Computed values

[r2SCAN+rVV10] NbLiCs2O4 in Cmc2_1: unit cell volume (Z = 4) = 634.6 Å³, volume per atom = 19.83 Å³